Simulation summary

Task: estimate the DFT-PBE result for tetragonal Ga₂Hg₅Te₈ (P4̄m2, #115).
Answer: total spin moment per formula unit 0.00 μB